[DFT-HSE06] ZrAlNb2C3 (Cm, No. 8): density of states within about 0.4 eV of the Fermi energy = 0.262 states/eV per atom, energy relative to the composition-weighted average of Zr2Nb2C3 and Al2Nb2C3 in their C2/m forms = 42.09 meV atom⁻¹
[r²SCAN+rVV10] 4Hc-TaSe2 (P63mc): density of states within about 0.4 eV of the Fermi energy = 0.634 states/eV per atom
[DFT-HSE06] Al9Y3N2 (P-3m1, No. 164), at the lattice parameters of Al9In3N2: density of states within about 0.4 eV of the Fermi energy = 0.352 states/eV per atom
[DFT-r2SCAN] BaPdAgSb2 (Cmme, No. 67), bismuth-on-antimony substitution (4-fold site), substitution level 1/12: density of states within about 0.4 eV of the Fermi energy = 0.371 states/eV per atom
[DFT-HSE06] Sr2MgGa3Al4 (C222, No. 21), barium-on-strontium substitution, substitution level 1/6: density of states within about 0.4 eV of the Fermi energy = 0.219 states/eV per atom
[DFT-HSE06] SnGe5Si8 (R3m, No. 160), neutral hydrogen in an interstitial position, 42 atoms per supercell: density of states within about 0.4 eV of the Fermi energy = 0.057 states/eV per atom
[DFT (LDA)] Hf2Al5Ga (C222, No. 21): density of states within about 0.4 eV of the Fermi energy = 0.343 states/eV per atom